Calculated properties

hybrid DFT (HSE06) predicts that the (010) surface of Zr3Pt3ZnAl2 [Amm2] (6.1 Å film) (remark: doubtful) has a near-Fermi-level density of states (DOS, window half-width ≈ 0.2 eV) of 0.704 states/eV per atom.
r2SCAN+rVV10 predicts that tetragonal Sc4CoCu3 [No. 123] has a near-Fermi-level density of states (DOS, window half-width ≈ 0.2 eV) of 0.638 states/eV per atom, a spin polarization near EF of 7.93 % and a highest spin magnetic moment among all atomic sites of 1.301 μ_B.
DFT-PBEsol gives rhombohedral PdRuF6 [No. 148] ((0001)-plane biaxial strain: +0.5%) (remark: doubtful: two programs disagree under PBEsol) a near-Fermi-level density of states (DOS, window half-width ≈ 0.2 eV) of 0.767 states/eV per atom.
DFT-PBEsol gives orthorhombic Fe5Ga3 [No. 65] a near-Fermi-level density of states (DOS, window half-width ≈ 0.2 eV) of 1.004 states/eV per atom, a spin polarization near EF of -52.94 %, a highest spin magnetic moment among all atomic sites of 2.478 μ_B, a spin-orbit-induced magnetic anisotropy energy (positive for an easy axis) of 0.002 meV atom⁻¹, a K_MCA (> 0 for an easy axis) of 0.035 MJ/m³ and a μ_orb of the most magnetic element of 0.049 μ_B.
LDA (VWN) predicts that trigonal Sn2SSeTe2 [No. 156] has a near-Fermi-level density of states (DOS, window half-width ≈ 0.2 eV) of 0.481 states/eV per atom.
DFT (LDA) gives tetragonal YAsTe [No. 129] (at a pressure of 1.5 GPa) a near-Fermi-level density of states (DOS, window half-width ≈ 0.2 eV) of 0.348 states/eV per atom.
HSEsol predicts that NiAs-type NbS [P63/mmc] has a near-Fermi-level density of states (DOS, window half-width ≈ 0.2 eV) of 0.510 states/eV per atom and a ⟨vF⟩ of 7.201 10⁵ m/s.
WC predicts that PtCoO2 delafossite ((0001)-plane biaxial strain: +2.4%) (remark: doubtful: the average over energy may be far from the value at the Fermi level itself, and can even change the other way) has a near-Fermi-level density of states (DOS, window half-width ≈ 0.2 eV) of 0.148 states/eV per atom.
DFT-PBEsol predicts that tetragonal Au5Cu3 [No. 107] has a near-Fermi-level density of states (DOS, window half-width ≈ 0.2 eV) of 0.276 states/eV per atom, a C11 of 207.6 GPa, a C12 of 149.2 GPa, a C13 of 163.1 GPa, a C33 of 179.1 GPa and a C44 of 49.85 GPa.
optB86b-vdW predicts that Fe5NiGa2 [I4/mmm] has a near-Fermi-level density of states (DOS, window half-width ≈ 0.2 eV) of 0.720 states/eV per atom, a spin polarization near EF of -50.03 % and a highest spin magnetic moment among all atomic sites of 2.389 μ_B.
vdW-DF-cx predicts that cubic Li2MgIn [No. 225] has a near-Fermi-level density of states (DOS, window half-width ≈ 0.2 eV) of 0.311 states/eV per atom and a ⟨vF⟩ of 9.985 10⁵ m/s.
hybrid DFT (HSE06) gives a monoclinic SrLaO4(010) slab [No. 8] (d_slab = 10.1 Å) a near-Fermi-level density of states (DOS, window half-width ≈ 0.2 eV) of 0.463 states/eV per atom.
DFT (r2SCAN) predicts that Pt5GeSi3 [Amm2] has a near-Fermi-level density of states (DOS, window half-width ≈ 0.2 eV) of 0.333 states/eV per atom.
DFT (r2SCAN) predicts that tetragonal plutonium oxychloride [No. 129] (remark: doubtful) has a near-Fermi-level density of states (DOS, window half-width ≈ 0.2 eV) of 0.627 states/eV per atom and a spin polarization near EF of 100 %.
r2SCAN+D3(BJ)+SOC gives orthorhombic Zr2HgN [No. 63] (constrained to the Zr2ZnN lattice) a near-Fermi-level density of states (DOS, window half-width ≈ 0.2 eV) of 0.411 states/eV per atom.
SG4 gives tetragonal Cu5AgSe [No. 123] a near-Fermi-level density of states (DOS, window half-width ≈ 0.2 eV) of 0.384 states/eV per atom.
rev-vdW-DF2 gives tetragonal IrNiCuAl3 [No. 99] a near-Fermi-level density of states (DOS, window half-width ≈ 0.2 eV) of 0.243 states/eV per atom.
DFT (r2SCAN) predicts that Li2CuIn [F-43m] has a near-Fermi-level density of states (DOS, window half-width ≈ 0.2 eV) of 0.307 states/eV per atom and a ⟨vF⟩ of 10.47 10⁵ m/s.
AM05 predicts that cubic PtAuAl2 [No. 225] has a near-Fermi-level density of states (DOS, window half-width ≈ 0.2 eV) of 0.254 states/eV per atom and a ⟨vF⟩ of 11.23 10⁵ m/s.
DFT (LDA) predicts that hexagonal Ti2CSi [No. 194] ((0001)-plane biaxial strain: +1.5%) (remark: doubtful) has a near-Fermi-level density of states (DOS, window half-width ≈ 0.2 eV) of 0.400 states/eV per atom.
PBEsol+SOC gives MoCo3Si2 [P4/mmm] (on the lattice of MoRu3Si2) a near-Fermi-level density of states (DOS, window half-width ≈ 0.2 eV) of 0.656 states/eV per atom, a highest spin magnetic moment among all atomic sites of 0.747 μ_B and a largest orbital moment magnitude on any atom of 0.022 μ_B.
PBEsol+SOC gives B2 CoFe [No. 221] (under uniaxial strain of -0.8% in the [001] direction) a near-Fermi-level density of states (DOS, window half-width ≈ 0.2 eV) of 0.825 states/eV per atom, a highest spin magnetic moment among all atomic sites of 2.707 μ_B and a largest orbital moment magnitude on any atom of 0.066 μ_B. In experiments on unstrained CoFe (ordered CsCl type, Pm-3m), the ordered moment is 3.05 μB (for Fe, approximate).
HISS predicts that orthorhombic Ti4MoGeSi2 [No. 44] has a near-Fermi-level density of states (DOS, window half-width ≈ 0.2 eV) of 0.439 states/eV per atom.
r2SCAN-L gives tetragonal RhIr2Al3 [No. 123] a near-Fermi-level density of states (DOS, window half-width ≈ 0.2 eV) of 0.241 states/eV per atom.